Simulation summary

r²SCAN+rVV10 predicts that rhombohedral Sb2Te3 [R-3m] has a volume of the unit cell (hexagonal axes) of 494.0 Å³ and a number of atoms in the cell of 15.